Computed values

When a thin film exposing the (100) face of SnPd<sub>2</sub>Pt<sub>2</sub> (about 9 Å thick ({100} on the underlying tetragonal axes), with Cu for the outermost Pd) is calculated with DFT-r2SCAN, the work function Φ is 4.79 eV.
When TaNbCo3Al3 (space group P4mm) (+1% biaxial strain in the (001) plane) is calculated with DFT-r2SCAN (remark: doubtful: the average over energy may be far from the value at the Fermi level itself, and can even change the other way), the density of states N(E) averaged over approximately E<sub>F</sub> ± 0.2 eV is 0.812 states/eV per atom.